Simulation summary

formula, symmetry, system, functional, r²SCAN adsorption energy E_ads of molecularly adsorbed H2 [eV]
Nb2NaO5, C2/m, (1 0 0)-oriented surface, DFT (r2SCAN), -0.07
Hg7TiMg8, P4/mmm, (1 1 4)-oriented surface, DFT (r2SCAN), -0.40